Simulation summary

compound & symmetry & functional & result \\
\hline
ZrNbMn3Al & P-3m1, #164 & r²SCAN & unit cell volume (Z = 2) 189.7 Å³ \\
ScGeSbTe4 & Cmme, #67 & PBE & unit cell volume (Z = 4) 865.7 Å³; volume per atom 30.92 Å³ \\
Cd2MgSTe2 & Cm, #8 & r²SCAN & volume of the unit cell (12 atoms) 371.8 Å³ \\
RaPdTl & P-62m, #189 & r²SCAN & unit cell volume 267.5 Å³; number of formula units Z 3 \\